orthorhombic La$_3$BSe$_6$ [Cmc2$_1$, orthorhombic] by r²SCAN+rVV10 shifted to the HSE06 gap → computed onset above band gap 0.34 eV, onset of direct absorption at 10 per μm 3.25 eV, direct absorption at 589 nm 0.00 per μm, efficiency of an ideal solar cell 0.5 μm thick by direct absorption 10.7 %
orthorhombic RbY$_2$AgS$_4$ [Cmcm, orthorhombic] by r²SCAN+rVV10 shifted to the HSE06 gap → computed onset above band gap 0.37 eV, onset of direct absorption at 10 per μm 3.93 eV, direct absorption at 589 nm 0.00 per μm, efficiency of an ideal solar cell 0.5 μm thick by direct absorption 7.4 %
rhombohedral CaNi$_4$O$_8$ [R$\bar{3}$m, rhombohedral] by r²SCAN+U shifted to the HSE06 gap → computed onset above band gap 0.53 eV, onset of direct absorption at 10 per μm 2.79 eV, direct absorption at 589 nm 0.37 per μm, efficiency of an ideal solar cell 0.5 μm thick by direct absorption 13.6 %
monoclinic Tl$_3$Sm$_2$DyS$_6$ [C2/m, monoclinic] by r²SCAN+rVV10 shifted to the HSE06 gap (remark: 4f levels left out) → computed onset above band gap 0.85 eV, onset of direct absorption at 10 per μm 3.71 eV, direct absorption at 589 nm 0.00 per μm, efficiency of an ideal solar cell 0.5 μm thick by direct absorption 2.7 %